Simulation summary

Nb4Al [Fmmm, #69] by r2SCAN meta-GGA => 450 nm reflectance 55 %, 550 nm reflectance 61 %, 633 nm reflectance 61 %, 650 nm reflectance 61 %
CeRu3B2 [P6/mmm, #191] by r2SCAN meta-GGA => 450 nm reflectance 49 %, 550 nm reflectance 57 %, 633 nm reflectance 54 %, 650 nm reflectance 54 %
Mg3Ag2Zn [P4/mmm, #123] by r2SCAN meta-GGA => 450 nm reflectance 85 %, 550 nm reflectance 84 %, 633 nm reflectance 83 %, 650 nm reflectance 83 %
Cu3Te4 [C2/m, #12] by r2SCAN+rVV10 => 450 nm reflectance 45 %, 550 nm reflectance 49 %, 633 nm reflectance 56 %, 650 nm reflectance 58 %
YPd5Sn [P4/mmm, #123] by r2SCAN meta-GGA => 450 nm reflectance 54 %, 550 nm reflectance 57 %, 633 nm reflectance 60 %, 650 nm reflectance 60 %
Sc6NiPt5 [Cmmm, #65] by r2SCAN meta-GGA => 450 nm reflectance 22 %, 550 nm reflectance 49 %, 633 nm reflectance 59 %, 650 nm reflectance 60 %
Ba2Rh2GeSi [P4mm, #99] by r2SCAN+rVV10 => 450 nm reflectance 36 %, 550 nm reflectance 34 %, 633 nm reflectance 44 %, 650 nm reflectance 46 %
La4Pt5Au2 [P2/m, #10] by r2SCAN meta-GGA => 450 nm reflectance 41 %, 550 nm reflectance 39 %, 633 nm reflectance 40 %, 650 nm reflectance 42 %
La2Rh3GeSi4 [P-4m2] by r2SCAN meta-GGA => 450 nm reflectance 46 %, 550 nm reflectance 46 %, 633 nm reflectance 52 %, 650 nm reflectance 55 %
CaAg4Al8Si [P4mm, #99] by r2SCAN meta-GGA => 450 nm reflectance 63 %, 550 nm reflectance 50 %, 633 nm reflectance 43 %, 650 nm reflectance 42 %
La3W2N6 [I4/mmm, #139] by r2SCAN meta-GGA => 450 nm reflectance 29 %, 550 nm reflectance 21 %, 633 nm reflectance 16 %, 650 nm reflectance 15 %
BiCoRuO6 [P312, #149] by r2SCAN+U => 450 nm reflectance 22 %, 550 nm reflectance 24 %, 633 nm reflectance 38 %, 650 nm reflectance 41 %
Ag5Sb [P-62m, #189] by r2SCAN meta-GGA => 450 nm reflectance 66 %, 550 nm reflectance 69 %, 633 nm reflectance 64 %, 650 nm reflectance 64 %
Ba6Au5Ge [Cmmm, #65] by r2SCAN meta-GGA => 450 nm reflectance 29 %, 550 nm reflectance 39 %, 633 nm reflectance 54 %, 650 nm reflectance 56 %
Sr4Ga2Si5 [P2/m, #10] by r2SCAN meta-GGA => 450 nm reflectance 46 %, 550 nm reflectance 48 %, 633 nm reflectance 43 %, 650 nm reflectance 42 %
Mg4RuIrSn2 [P-6m2] by r2SCAN meta-GGA => 450 nm reflectance 36 %, 550 nm reflectance 46 %, 633 nm reflectance 50 %, 650 nm reflectance 51 %